TiNb5Sb2 (space group P-4m2), Mössbauer signal from 121Sb nuclei by r2SCAN meta-GGA => antimony isomer shift referenced to InSb 3.25 mm/s, antimony nuclear quadrupole coupling e²Qq 0.49 mm/s, electric field gradient Vzz at Sb -1.12 ×10²¹ V/m², EFG asymmetry (Sb) 0.20
Ti6PdSb2 (space group P-62m), Mössbauer signal from 121Sb nuclei by r2SCAN meta-GGA => antimony isomer shift referenced to InSb 2.12 mm/s, antimony nuclear quadrupole coupling e²Qq -2.87 mm/s, electric field gradient Vzz at Sb 6.55 ×10²¹ V/m², EFG asymmetry (Sb) 0.00